Calculated properties

Calculations on Mg₂ZnBi₂ (space group P3m1) with r2SCAN+rVV10 yield an average volume per atom of 26.1 Å^3/atom.
Calculations on ordered InP₀.₅As₀.₂₅Sb₀.₂₅ (space group Pmm2) with PBEsol yield a G_H of 26.56 GPa, an E_Hill of 68.85 GPa, a Hill-averaged Poisson ratio of 0.296, an empirically estimated Vickers hardness of 4.011 GPa, a polycrystalline P-wave velocity of 4.168 km s⁻¹ and a polycrystalline transverse sound velocity of 2.243 km s⁻¹.
Calculations on TaTi5O12 (space group C2/m) with r2SCAN yield an average volume per atom of 10.7 Å^3/atom.
Measurements on TlCl (Pm-3m) find a formation enthalpy of -1.058 eV/atom (298 K). With r2SCAN+rVV10, we obtain for TlCl (thallium chloride) (space group Cmcm) an E_f of -1.20 eV/atom.
Calculations on Ir₄CuAl₅ (space group P4/mmm) with r2SCAN yield an average Bader charge of Ir of -2.39 e, an average Bader charge of Cu of -1.27 e and an average Bader charge of Al of 2.17 e.
Calculations on FeV₂O₆ (space group C2/m) with r2SCAN+U yield a 11 component of the elastic stiffness tensor in Voigt notation of 125 GPa, a 12 component of the elastic stiffness tensor in Voigt notation of 76.0 GPa, a 13 component of the elastic stiffness tensor in Voigt notation of 28.8 GPa, a 22 component of the elastic stiffness tensor in Voigt notation of 227 GPa, a 23 component of the elastic stiffness tensor in Voigt notation of 65.4 GPa and a 33 component of the elastic stiffness tensor in Voigt notation of 89.2 GPa.
With r2SCAN+rVV10, we obtain for Al(111) grown on PdCoO₂(0001) a work of interfacial separation of 6.12 J/m^2, a shortest interatomic distance across the interface of 2.49 Å and a contact potential of -0.42 eV.
Calculations on RbAuCl₂ (space group R-3m) with HSE06 yield a theoretical band-gap energy of 4.99 eV.
Calculations on ordered CaIn₂Si₁.₅Ge₀.₅ (space group Cm) with PBEsol yield a N(E) within ~0.4 eV of E_F of 0.178 states/eV per atom, a G_H of 28.45 GPa, an E_Hill of 72.28 GPa, a maximum phonon frequency at Γ (simulation cell) of 296.7 cm^-1, an E_mix (ref. CaIn₂Ge₂ and CaIn₂Si₂, both P-3m1) of 0.378 meV per atom and a Hill-averaged Poisson ratio of 0.270.
Calculations on the NaCl(001)–TiAl(101) interface with r2SCAN+rVV10 with HSE06 band edges yield a φ_Bn of 2.43 eV.
With r2SCAN+U, we obtain for YNiCoO₄ (space group P2₁/m) a ρ of 5.87 g/cm³, a signed distance to the hull of all other phases (positive above) of 68 meV per atom and an electronic density of states at the Fermi level N(E_F) of 0.10 per eV per atom.
With r2SCAN+rVV10, we obtain for TaB₂(10-11) grown on Cr₂O₃(0001) a shortest interatomic distance across the interface of 2.05 Å and an interface dipole barrier of 0.71 eV.